{"compound": "La2Ru3Ge", "space_group": "No. 166", "method": "r2SCAN meta-GGA", "energy above hull [meV/atom]": 73, "cohesive energy [eV/atom]": 5.49, "states at Fermi level [per eV per atom]": 0.79, "unenhanced Sommerfeld coefficient [mJ/(mol K²)]": 11.10, "density [g/cm³]": 9.59}
{"compound": "Y6Zn23P", "space_group": "No. 225", "method": "r2SCAN meta-GGA", "energy above hull [meV/atom]": 0.0, "cohesive energy [eV/atom]": 2.53, "states at Fermi level [per eV per atom]": 0.32, "unenhanced Sommerfeld coefficient [mJ/(mol K²)]": 22.5, "density [g/cm³]": 6.78}
{"compound": "Ba2Au4SnSb3", "space_group": "P-4m2", "method": "r2SCAN+rVV10", "energy above hull [meV/atom]": 7, "cohesive energy [eV/atom]": 3.83, "states at Fermi level [per eV per atom]": 0.28, "unenhanced Sommerfeld coefficient [mJ/(mol K²)]": 6.5, "density [g/cm³]": 9.80, "formation energy with spin-orbit coupling [eV/atom]": -0.676}
{"compound": "BaAgCu2Cl6", "space_group": "No. 2", "method": "r2SCAN+rVV10", "energy above hull [meV/atom]": 50, "cohesive energy [eV/atom]": 3.52, "states at Fermi level [per eV per atom]": 0.40, "unenhanced Sommerfeld coefficient [mJ/(mol K²)]": 9.5, "density [g/cm³]": 4.01}
{"compound": "Ni3BAs", "space_group": "No. 12", "method": "r2SCAN meta-GGA", "energy above hull [meV/atom]": 67, "cohesive energy [eV/atom]": 4.83, "states at Fermi level [per eV per atom]": 0.36, "unenhanced Sommerfeld coefficient [mJ/(mol K²)]": 4.25, "density [g/cm³]": 8.03}
{"compound": "PtSbSe4", "space_group": "No. 12", "method": "r2SCAN+rVV10", "energy above hull [meV/atom]": 47, "cohesive energy [eV/atom]": 3.58, "states at Fermi level [per eV per atom]": 0.58, "unenhanced Sommerfeld coefficient [mJ/(mol K²)]": 8.16, "density [g/cm³]": 7.30, "formation energy with spin-orbit coupling [eV/atom]": -0.287}
{"compound": "La2Ni2Pt5In", "space_group": "No. 127", "method": "r2SCAN meta-GGA", "energy above hull [meV/atom]": 10, "cohesive energy [eV/atom]": 5.63, "states at Fermi level [per eV per atom]": 0.70, "unenhanced Sommerfeld coefficient [mJ/(mol K²)]": 16.4, "density [g/cm³]": 13.82, "formation energy with spin-orbit coupling [eV/atom]": -0.806}
{"compound": "Pt6CdSn", "space_group": "No. 123", "method": "r2SCAN meta-GGA", "energy above hull [meV/atom]": 0.0, "cohesive energy [eV/atom]": 5.13, "states at Fermi level [per eV per atom]": 0.75, "unenhanced Sommerfeld coefficient [mJ/(mol K²)]": 14.16, "density [g/cm³]": 18.01, "formation energy with spin-orbit coupling [eV/atom]": -0.290}
{"compound": "EuRhIn", "space_group": "No. 62", "method": "r2SCAN meta-GGA", "energy above hull [meV/atom]": 0.0, "cohesive energy [eV/atom]": 3.99, "states at Fermi level [per eV per atom]": 0.80, "unenhanced Sommerfeld coefficient [mJ/(mol K²)]": 5.67, "density [g/cm³]": 9.08}
{"compound": "HfZr2In", "space_group": "No. 123", "method": "r2SCAN meta-GGA", "energy above hull [meV/atom]": 6, "cohesive energy [eV/atom]": 5.29, "states at Fermi level [per eV per atom]": 0.74, "unenhanced Sommerfeld coefficient [mJ/(mol K²)]": 6.96, "density [g/cm³]": 8.97, "formation energy with spin-orbit coupling [eV/atom]": -0.258}
{"compound": "YAu3Si2", "space_group": "No. 12", "method": "r2SCAN meta-GGA", "energy above hull [meV/atom]": 27, "cohesive energy [eV/atom]": 4.46, "states at Fermi level [per eV per atom]": 0.32, "unenhanced Sommerfeld coefficient [mJ/(mol K²)]": 4.56, "density [g/cm³]": 10.79, "formation energy with spin-orbit coupling [eV/atom]": -0.525}
{"compound": "Ru2AlGe", "space_group": "P4/mmm", "method": "r2SCAN meta-GGA", "energy above hull [meV/atom]": 15, "cohesive energy [eV/atom]": 5.52, "states at Fermi level [per eV per atom]": 0.48, "unenhanced Sommerfeld coefficient [mJ/(mol K²)]": 4.52, "density [g/cm³]": 9.38}
{"compound": "CaLa3N", "space_group": "No. 221", "method": "r2SCAN+rVV10", "energy above hull [meV/atom]": 98, "cohesive energy [eV/atom]": 4.49, "states at Fermi level [per eV per atom]": 1.13, "unenhanced Sommerfeld coefficient [mJ/(mol K²)]": 13.30, "density [g/cm³]": 5.34}
{"compound": "La3FeZn", "space_group": "C2/m", "method": "r2SCAN meta-GGA", "energy above hull [meV/atom]": 126, "cohesive energy [eV/atom]": 3.61, "states at Fermi level [per eV per atom]": 0.92, "unenhanced Sommerfeld coefficient [mJ/(mol K²)]": 10.85, "density [g/cm³]": 6.30}
{"compound": "Ba6PdPtAu2", "space_group": "No. 146", "method": "r2SCAN meta-GGA", "energy above hull [meV/atom]": 33, "cohesive energy [eV/atom]": 3.52, "states at Fermi level [per eV per atom]": 0.47, "unenhanced Sommerfeld coefficient [mJ/(mol K²)]": 11.0, "density [g/cm³]": 6.04, "formation energy with spin-orbit coupling [eV/atom]": -0.613}
{"compound": "Ti12AlSn3", "space_group": "No. 47", "method": "r2SCAN meta-GGA", "energy above hull [meV/atom]": 24, "cohesive energy [eV/atom]": 4.66, "states at Fermi level [per eV per atom]": 0.78, "unenhanced Sommerfeld coefficient [mJ/(mol K²)]": 29.6, "density [g/cm³]": 5.54, "formation energy with spin-orbit coupling [eV/atom]": -0.308}